Computed values

| Formula | System | Functional | Electronic DOS in a window of about ±0.2 eV centered on the Fermi energy [states/eV per atom] | Average electron speed at the Fermi level [10⁵ m/s] | Isotropically averaged Drude plasma energy [eV] | in-plane Drude plasma frequency [eV] | Intraband plasma energy for polarisation parallel to the c axis [eV] | ρ_0λ averaged over transport directions [10⁻¹⁶ Ω m²] |
|---|---|---|---|---|---|---|---|---|
| Cu3Au-type PtCu3 | ε = +2.4% along [001], all other strain components zero | DFT (r2SCAN) | 0.401 | 5.663 | 6.720 | 6.749 | 6.662 | 8.999 |